Calculated properties

| Formula | Space group | Case | Method | Remark | Result |
|---|---|---|---|---|---|
| orthorhombic Sr2Mg4BiSb3 | Amm2 | - | r2SCAN | doubtful | m_h* (harmonic average over directions) 0.327 m_e |
| rhombohedral BaNi2(AsO4)2 | R-3 | - | r²SCAN+U+rVV10 | - | ρ 5.39 g/cc; energy relative to competing phases -24 meV per atom |
| stannite Cu2MgSnS4 | - | - | r2SCAN | without LO-TO splitting | highest phonon wavenumber at q = 0 (without LO–TO splitting) 367 cm⁻¹ |
| orthorhombic Cu2GaF6 (001) surface | Pnnm | top layer Cu, then 2 F | r2SCAN | - | surface energy γ 0.51 J/m² |
| trigonal Pa3IBr7 | P3m1 | - | HSE06 | - | calculated minimum direct band gap 0.98 eV |
| rhombohedral ScIn2Al2N5 | R3m | R3m order with 30% unlike pairs | r2SCAN | - | ΔE_f -0.97 eV/atom |
| orthorhombic BaGa2Sb2 (201) surface | Pnma | top layer Sb, then Ba and Ga | r²SCAN+rVV10 | - | surface energy γ 0.73 J/m² |
| tetragonal MgAu2Se4 | I41/a | - | PBEsol | - | lowest Γ-point phonon frequency excluding acoustic modes (imaginary reported as negative) 52.40 cm⁻¹ |
| ilmenite KSbO3 | - | - | r2SCAN | - | m* of holes parallel to the (001) plane 7.2 m_e; hole effective mass along [001] 15 m_e |
| ZnTe | - | migration of the As interstitial, zinc-blende, 1- charge state | RPA+ on HSE06's orbitals | this method missed its lab check | three-dimensional diffusion barrier 0.40 eV |
| rhombohedral Na4Sc3NpS8 | R-3m | - | r2SCAN | - | calculated E_g 0.55 eV |
| rhombohedral Cs4BeAs2 | R-3m | - | HSE06 | - | calculated E_g^dir 1.753 eV; m_h* (harmonic average over directions) 1.241 m_e; polycrystalline shear modulus in the Voigt-Reuss-Hill approximation 6.03 GPa; aggregate Young's modulus Y (VRH) 15.70 GPa; stiffness matrix element C11 22.33 GPa; stiffness matrix element C12 10.62 GPa |
| Y5AuSb2 | Pnma | - | r²SCAN+rVV10 | - | mean net atomic charge of Y from Bader analysis 1.41 e; mean net atomic charge of Au from Bader analysis -2.84 e; mean net atomic charge of Sb from Bader analysis -2.08 e |
| Ga2MoO6 | P42/mnm | - | r2SCAN | - | Fröhlich polaron constant α of conduction electrons 1.97; polaron binding energy for electrons 141 meV; conduction-band polaron mass 1.1 m_e; hole Fröhlich coupling constant 2.86; hole polaron stabilization energy 211 meV; hole-polaron mass m_pol 3.2 m_e |
| orthorhombic Mg2TaN3 | Cmc21 | - | r2SCAN | - | lowest Γ-point phonon frequency excluding acoustic modes (imaginary reported as negative) 135.7 cm⁻¹; directionally averaged lattice thermal conductivity κ_L at 300 K 33.66 W/m-K; directionally averaged lattice thermal conductivity at 300 K without isotope scattering 34.48 W/m-K |
| beta-TiPt | - | - | r2SCAN | - | interband contribution to ε_2 at 3 eV 8.4; interband contribution to ε_2 at 5 eV 12 |
| monoclinic La6PtSe5 | C2/m | neutral O(i) defect, 36-atom cell | r²SCAN+rVV10 | - | density of states within about 0.4 eV of the Fermi energy 0.554 states/eV per atom |
| tetragonal GdYSe2F2 | P4mm | - | r²SCAN shifted to the HSE06 gap | - | index of refraction at 589 nm for light polarized perpendicular to the c-axis 2.83; refractive index along the c axis at 589 nm 2.48 |
| Zn4B6O12S | I-43m | - | r2SCAN | - | frequency of the highest phonon mode 1160 cm⁻¹; frequency of the uppermost LO branch as q → 0 1150 cm⁻¹; average phonon wavenumber 574 cm⁻¹; Debye temperature from the first moment of the phonon density of states 1101 K; largest frequency gap in the phonon band structure 0 cm⁻¹; zero-point energy 106.7 meV per atom |
| monoclinic C11H17Cl3O4 | P21 | - | HSE06 | - | calculated E_g 5.73 eV |
| tetragonal AgGa2AsSe2 | I-4m2 | negative charge carriers (e⁻) | r²SCAN + spin-orbit coupling | The undoped crystal's own electrons and holes change the coefficient by 10 μV/K or more up to 10¹⁸ per cm³ at 600 K and up to 10¹⁸ at 900 K, and the second set's often at heavier doping and lower temperature too. Those values hang on the gap, and on giving electrons and holes the same relaxation time. r2SCAN usually makes a gap too narrow. HSE06 gives these bands a gap of 0.84 eV | maximum power factor per unit relaxation time (PF/τ) at 300 K 1.0 ×10¹⁰ W/(m K² s); maximum power factor per unit relaxation time (PF/τ) at 600 K 2.8 ×10¹⁰ W/(m K² s); maximum power factor per unit relaxation time (PF/τ) at 900 K 7.7 ×10¹⁰ W/(m K² s) |
| monoclinic ZnSeF | C2 | +2.4% biaxial strain in the (001) plane, other dimensions held | PBEsol | - | lowest Γ-point phonon frequency excluding acoustic modes (imaginary reported as negative) 50.44 cm⁻¹ |
| Ag4PdF7 | P1 | - | r2SCAN | - | hole effective mass at 8 degrees from the crystallographic a direction 6.5 m_e; m* of holes at 18° from the c-axis 10 m_e; hole mass 11° off the (010) normal 25 m_e |
| orthorhombic CsNbB2O6 | Pmn21 | - | r2SCAN | - | static dielectric constant ε_0 9.6 |
| inverse spinel CuFe2O4 | Imma | at 300 K | r²SCAN+U | - | 50% thermal conductivity accumulation frequency 72 cm⁻¹; 90% thermal conductivity accumulation frequency 188 cm⁻¹ |
| trigonal NaInGeF6 | P312 | on the lattice of NaInSnF6 | PBEsol | - | calculated E_g^dir 3.931 eV |
| tetragonal Ti5CoZn4 | P4/mmm | - | r2SCAN | - | interband contribution to ε_2 at 3 eV 15; interband contribution to ε_2 at 5 eV 6.4 |
| Zr4CO | Pnc2 | - | r2SCAN | - | resistivity temperature coefficient α at 300 K 0.39 % per K; volume resistivity at 77 K 20 μΩ cm; lowest 8 nm nanowire resistivity among the three axes at 300 K 130 μΩ cm; current-weighted MFP at 300 K 1.7 nm; Drude scattering time τ at 300 K 6.7 fs; carrier thermal conductivity at 300 K according to the Wiedemann–Franz law 4.9 W/m-K |
| tetragonal TiNiGe | P4/nmm | Nb(Ti) defect, 1 in 8 | OFR2 | - | density of states within about 0.4 eV of the Fermi energy 0.587 states/eV per atom |
| tetragonal LiMnSb | P4/nmm | - | r2SCAN | - | average on-site force constant of Li 32 N/m; average on-site force constant of Mn 80 N/m; average on-site force constant of Sb 109 N/m |
| tetragonal ordered TaW0.5Mo0.5 | P4/mmm | - | r2SCAN | - | modulus of elasticity in shear 76.5 GPa; Young's modulus E 208 GPa; Poisson's ratio 0.36; ρ 15.9 g/cc; inverse volume compressibility 249 GPa; universal anisotropy index A^U 0.29 |
| film of platinum(100) (Fm-3m) on barium magnesium tungstate (100) (Fm-3m) | - | - | r²SCAN+rVV10 with HSE06 band edges | this method failed a lab check: a barrier's change between two metals on one substrate | electron injection barrier 1.30 eV; hole injection barrier 2.98 eV |